{"compound": "In2CdSe4", "space_group": "I-42m", "system": "electron transport", "method": "r²SCAN with spin–orbit coupling", "Seebeck coefficient α for a doping density of 1e+18/cm³ at 900 K [uV/K]": -393, "Seebeck coefficient α for a doping density of 1e+19/cm³ at 900 K [uV/K]": -206, "Seebeck coefficient α for a doping density of 1e+20/cm³ at 900 K [uV/K]": -79}
{"compound": "Sr3ZnIrO6", "space_group": "C2/c", "method": "PBEsol+U", "static relative permittivity": 17.0}
{"compound": "InBiS3", "space_group": "P21/m", "method": "r²SCAN+rVV10", "remark": "without LO-TO splitting", "highest phonon wavenumber at q = 0 (without LO–TO splitting) [cm⁻¹]": 309}
{"compound": "GaInF4", "space_group": "Cmcm", "method": "r2SCAN meta-GGA", "enthalpy of formation [eV per atom]": -2.53}
{"compound": "Rh5HfY4", "space_group": "P4/mmm", "method": "r2SCAN meta-GGA", "remark": "metallic, and in good metals electrons carry most of the heat", "ratio of bulk modulus to shear modulus": 3.51, "vl [km/s]": 4.44, "shear sound velocity [km/s]": 2.01, "Debye-averaged speed of sound [km/s]": 2.27, "characteristic Debye temperature Θ [K]": 252, "minimum phonon thermal conductivity [W m-1 K-1]": 0.65}
{"compound": "ZrTiSbP", "space_group": "P63mc", "method": "r2SCAN meta-GGA", "average net Bader charge per Zr atom [e]": 1.57, "average net Bader charge per Ti atom [e]": 1.40, "average net Bader charge per Sb atom [e]": -1.16, "average net Bader charge per P atom [e]": -1.82}
{"compound": "LiYRhBi", "space_group": "F-43m", "method": "DFT (PBEsol)", "lowest zone-center optical phonon frequency (negative if imaginary) [cm⁻¹]": 121.3}
{"compound": "AlFeSc2C", "space_group": "P4/mmm", "system": "12 GPa", "method": "r2SCAN meta-GGA", "relative volume change [%]": -7.534}
{"compound": "RbVO2(SO4)", "space_group": "P212121", "method": "r2SCAN meta-GGA", "remark": "without LO-TO splitting", "highest phonon wavenumber at q = 0 (without LO–TO splitting) [cm⁻¹]": 1311}
{"compound": "HfO2 (010) (Pbca) on top of Ca2Ge (001)", "method": "r²SCAN+rVV10 with HSE06 band edges", "ΔEv (HfO2 relative to Ca2Ge) [eV]": -4.86, "ΔEc (HfO2 relative to Ca2Ge) [eV]": 0.45}
{"compound": "CuYSrTeS2", "space_group": "Cmcm", "system": "free holes", "method": "HSE06 with spin–orbit coupling", "Seebeck coefficient α for a doping density of 1e+18/cm³ at 300 K [uV/K]": 519, "Seebeck coefficient α for a doping density of 1e+19/cm³ at 300 K [uV/K]": 321, "Seebeck coefficient α for a doping density of 1e+20/cm³ at 300 K [uV/K]": 130, "Seebeck coefficient α for a doping density of 1e+21/cm³ at 300 K [uV/K]": 17}
{"compound": "Co3Si", "space_group": "Pm-3m", "system": "opposite spins on successive (111) layers", "method": "r2SCAN meta-GGA", "density of electronic states g(E) within roughly 0.4 eV on either side of the Fermi level [states/eV per atom]": 0.872, "highest spin moment of any atom [μ_B]": 1.450, "E − E(FM start) [meV per Co atom]": 56.14}
{"compound": "Cd3LiRbO4", "space_group": "Cm", "system": "+1% [010] uniaxial strain", "method": "GW (G₀W₀@HSE06)", "theoretical smallest direct gap [eV]": 2.322}
{"compound": "PtRb2As2", "space_group": "Cmcm", "method": "r²SCAN+rVV10", "mean Rb on-site force constant [N/m]": 29, "mean Pt on-site force constant [N/m]": 135, "mean As on-site force constant [N/m]": 124}
{"compound": "Ge2B2As4O13", "space_group": "Pba2", "method": "HSE06 hybrid DFT", "remark": "without LO-TO splitting", "highest phonon wavenumber at q = 0 (without LO–TO splitting) [cm⁻¹]": 1436}
{"compound": "Sn2Hg2As3Sb", "space_group": "C2", "method": "r2SCAN meta-GGA", "enthalpy of formation [eV per atom]": -0.03}